Computed values

MgNi$_{2}$Al$_{9}$ (I4$_{1}$/amd) / r2SCAN meta-GGA / CIE L* 88 / a* value -1 / CIELAB b* 3 / CIE 1976 a,b chroma 3
Pd$_{5}$BiSe (P4/mmm) / r2SCAN meta-GGA / unscreened Drude ħω_p 4.23 eV / smallest principal Drude plasma energy ħω_p 3.99 eV / lowest plasmon excitation energy 18.37 eV / localised surface plasmon Q factor (−ε$_{1}$/ε$_{2}$) for 633 nm light 0.12 / α$_{s}$ (opaque sample) 42 % / luminous transmittance T$_{lum}$ for a 10 nm thin film 23 %
BaSr$_{4}$Zn$_{2}$TiN$_{6}$ (P4/nmm) / r2SCAN meta-GGA / mass per unit volume 4.88 g/cc / energy relative to competing phases 13 meV atom⁻¹ / crystal binding energy relative to isolated atoms 4.20 eV atom⁻¹
Co$_{3}$MnTe$_{4}$ (P$\bar{4}$3m) / r2SCAN meta-GGA / V$_{zz}$ at the Co nucleus -2.39 ×10²¹ V/m² / EFG asymmetry parameter η at the Co site 0.18 / modulus of the cobalt nuclear quadrupole coupling e²Qq/h 24.2 MHz / highest zero-field quadrupole resonance frequency of the Co nuclei 5.18 MHz / V$_{zz}$ at the Mn nucleus 0.81 ×10²¹ V/m² / EFG asymmetry parameter η at the Mn site 0.97
CaPtCuSi$_{2}$(001) surface (I$\bar{4}$m2), Ca termination above Si and, on the other side, Si termination above PtCu / r2SCAN meta-GGA / mean surface energy γ 1.43 J m⁻² / average isotropic surface stress (positive = tensile) 0.4 N/m
BaSrMgBi$_{2}$ (Cmc2$_{1}$), holes in the valence band / HSE06 + SOC / peak relaxation-time-normalized power factor at 300 K with S at least 100 μV K⁻¹ in absolute value 2.2 ×10¹⁰ W/(m K² s)
As in place of Si at the interface of TiC(111) on 4H-SiC(000-1), 3.05×10¹⁴ per cm² / r2SCAN meta-GGA (remark: a nearly equal site gives another shift; the reference site may not be converged; an idealized interface; this method failed its lab check on Si and Ge) / ΔE$_{seg}$ from 4H-SiC -0.15 eV
ScCoSn4 (Fmmm), Zn substituting for Co, 1 in 4 / r2SCAN meta-GGA (remark: doubtful: the k-mesh, or the interpolation on it, may be too coarse) / cell length a 9.090 Å / lattice parameter b 9.137 Å
HfWMn$_{2}$ (P4/mmm) / r2SCAN meta-GGA / reflectance at a wavelength of 450 nm 61 % / reflectance at a wavelength of 550 nm 59 % / reflectance at a wavelength of 633 nm 59 % / reflectance at a wavelength of 650 nm 59 %
SrPd$_{4}$Au$_{2}$ (I4/mmm) / r2SCAN meta-GGA / unscreened Drude ħω_p 3.80 eV / smallest principal Drude plasma energy ħω_p 3.33 eV / lowest plasmon excitation energy 23.90 eV / localised surface plasmon Q factor (−ε$_{1}$/ε$_{2}$) for 633 nm light 0.16 / α$_{s}$ (opaque sample) 43 % / luminous transmittance T$_{lum}$ for a 10 nm thin film 31 %
MgGaCrS$_{4}$ (Imma), at T = 600 K / r2SCAN meta-GGA / median free path ℓ of the phonons that carry heat 42 nm / median speed of heat-carrying phonons 3.5 km/s / median τ$_{ph}$ (heat carriers) 9.9 ps
Ba2InO3F (P4/nmm), S on F's site / r2SCAN with HSE06 band edges (remark: further charges may be stable) / PL band width W(300 K) for electron capture by the 0 state 0.57 eV
Cu$_{5}$SnO$_{4}$(BO$_{3}$)$_{2}$ (P2$_{1}$/c) / r2SCAN meta-GGA / E$_{form}$ -1.43 eV atom⁻¹
CaPdF4 (I4/mcm) / r2SCAN + SOC (remark: The undoped crystal's own electrons and holes change the coefficient by 10 μV/K or more up to 10¹⁹ per cm³ at 900 K, and the second set's often at heavier doping and lower temperature too. Those values, of which some even have their sign reversed, hang on the gap, and on giving electrons and holes the same relaxation time. r2SCAN usually makes a gap too narrow. HSE06 gives these bands a gap of 3.42 eV; The holes are so heavy that they may hop rather than move in bands, which the calculation assumes) / S$_{a}$ (undoped, 900 K) -788 μV/K / intrinsic Seebeck coefficient along the c axis at 900 K -795 μV/K
LaPt$_{2}$Zn (R$\bar{3}$m) / r2SCAN meta-GGA / unscreened plasma frequency 4.55 eV / r.m.s. Fermi speed 7.48 ×10⁵ m/s / ρλ 18.8 ×10⁻¹⁶ Ω m² / lowest plasma frequency ω$_{p}$ 3.29 eV / maximum plasma frequency 5.06 eV / resistivity scaling figure of merit ρλ for the best axis 15.7 ×10⁻¹⁶ Ω m²
HgTlGaSnBr4 (Cm) / DFT (PBEsol) / lowest zone-centre optic mode frequency (negative when imaginary) 13.57 cm⁻¹ / mean clamped-ion dielectric constant 7.528 / static refractive index n(0) averaged over directions 2.744
Ag$_{7}$Zn (Fm$\bar{3}$m) / r2SCAN meta-GGA / unscreened plasma frequency 8.35 eV / r.m.s. Fermi speed 13.3 ×10⁵ m/s / ρλ 9.63 ×10⁻¹⁶ Ω m²
AgCdInSe$_{3}$ (I$\bar{4}$2d) / r2SCAN+rVV10 / magnetic moment 0.00 μ_B/atom
Cs$_{3}$RbO$_{2}$ (P$\bar{4}$m2) / HSE06 hybrid DFT / calculated direct band gap 2.743 eV
Pb$_{2}$BiF$_{11}$ (Ibam) / r2SCAN meta-GGA / V$_{zz}$ at the Pb nucleus -11.1 ×10²¹ V/m² / EFG asymmetry parameter η at the Pb site 0.68 / V$_{zz}$ at the Bi nucleus 7.38 ×10²¹ V/m² / EFG asymmetry parameter η at the Bi site 0.41 / modulus of the bismuth nuclear quadrupole coupling e²Qq/h 75.3 MHz / highest zero-field quadrupole resonance frequency of the Bi nuclei 12.4 MHz
Ag$_{6}$Cu (R$\bar{3}$) / EAM (force field) / G$_{VRH}$ 33.77 GPa / E$_{VRH}$ 92.15 GPa / elastic tensor component C$_{11}$ 171.5 GPa / elastic tensor component C$_{12}$ 90.49 GPa / elastic tensor component C$_{13}$ 78.46 GPa / elastic tensor component C$_{33}$ 182.1 GPa
BiCoSbO$_{6}$ (P4$_{2}$nm) / r2SCAN+U / maximum spin moment within an atomic sphere 2.62 μ_B / stabilization energy of the best altermagnetic state over the best competing magnetic state -8.4 meV per magnetic atom
amorphous Hf53Mg47 oxide / r2SCAN+rVV10 (remark: a learned potential made the glass) / dens. 7.27 g/cc
Na$_{3}$Ho$_{3}$HfS$_{8}$ (R$\bar{3}$m) / r2SCAN meta-GGA / valence-band hole effective mass within the ab plane 0.62 m0 / m*$_{h}$,∥c 5.7 m0